DFT results

At the r²SCAN level, Y2TiRh2 (C2/c, no. 15) shows a states at the Fermi level per eV per atom of its element (Y 4d) of 0.76, a states at the Fermi level per eV per atom of its element (Ti 3d) of 1.33 and a states at the Fermi level per eV per atom of its element (Rh 4d) of 0.26.
According to r²SCAN, In-site Hg in AuAg2In (I-4m2, no. 119) (substituted fraction x = 1/8) has a substitution energy of 0.4 eV.
According to HSE, LiBS2 (I-42d) has a calculated band gap of 3.4 eV.
At the r²SCAN+rVV10 level, Al5Sb3Te3 (Pmm2) shows a formation energy of -0.4 eV/atom.
At the r²SCAN+rVV10 level, chalcopyrite In0.5Al0.5As(001) surface (outermost layer half a plane of InAl, subsurface 2 As, from the bulk band edges) shows a surface electron affinity of 3.8 eV.
According to r²SCAN, Ti6IrPd (Pm-3, no. 200) has a calculated band gap with spin-orbit coupling of 0.00 eV.
At the r²SCAN level, NiPt (P2/m, no. 10) shows a mean Bader charge (Ni) of 0.36 e and a mean Bader charge (Pt) of -0.36 e.
According to r²SCAN with HSE06 band edges, Ca-site Li in sphene (calcium titanium silicate) (C2/c, no. 15) has a transition level above valence band (0/-1) of 1.14 eV and a transition level below conduction band (0/-1) of 3.55 eV.
At the r²SCAN level, WCo7 (Fm-3m, no. 225) shows an interband ε2 (3 eV) of 22 and an interband ε2 (5 eV) of 5.9.
At the HSE level, CaAg2SiSe3S (P1, no. 1) shows a density of 4.661 g/cm³, a mean distance to the nearest neighbour of 2.370 Å, a lattice constant a of 6.218 Å, a lattice constant b of 6.362 Å, a lattice constant c of 6.358 Å and a mean distance from Se to its nearest neighbour of 2.287 Å.
According to r²SCAN+rVV10 with HSE06 band edges, a NaMgAs(101)/As2O5(100) junction, fit 2 has a valence offset (film less substrate) of 2.74 eV and a conduction offset (film less substrate) of 0.710 eV.
According to r²SCAN, Nb2Cr3Al (R-3m, no. 166) has a plasma energy (a) of 4.4 eV and a plasma energy (c) of 3.9 eV.
At the r²SCAN+rVV10 level, Mn3CrSe8 (R-3m) shows a plasma frequency of 2.29 eV, a rms Fermi velocity of 4.01 ×10⁵ m/s, a resistivity times mean free path of 39.6 ×10⁻¹⁶ Ω m², a lowest plasma frequency of 1.53 eV, a highest plasma frequency of 2.59 eV and a resistivity times mean free path along best axis of 31.5 ×10⁻¹⁶ Ω m².
At the r²SCAN+rVV10, against HSE06's band edges level, As on Se's site in LuSeI (Pmmn) (remark: relaxed again to a c axis 12% shorter than its try's) shows a defect's donor level, below the conduction-band bottom of 2.59 eV, a defect's acceptor level, above the valence-band top of 0.93 eV, a defect's deepest level, from the nearer band edge of 0.93 eV, a peak energy of the acceptor's emission of 1.54 eV and a defect's classical barrier to capture of 1.18 eV.
At the HSE level, O-site N next to La-site Ca in rhombohedral perovskite LAO (remark: the host may rearrange around Ca_La–N_O(+1); the host may rearrange around N_O(+2)) shows a binding energy (positive if they attract) (Ca_La(-1) + N_O(+2) → Ca_La–N_O(+1)) of 0.85 eV.
At the GGA-PBEsol level, BaCuAs2 (Cmcm, no. 63) ((001) in-plane biaxial strain of -1.5%) shows a volume of 21 Å³/atom.